Calculated properties

NbReO6 (space group P21/m) by r²SCAN+rVV10 => D_calc 5.85 g/cm³, energy above the convex hull of competing phases 62 meV/atom, cohesion energy 6.13 eV per atom
NH4SiCl3 (space group R3c) by r²SCAN+D4 => D_calc 1.70 g/cm³, energy above the convex hull of competing phases 149 meV/atom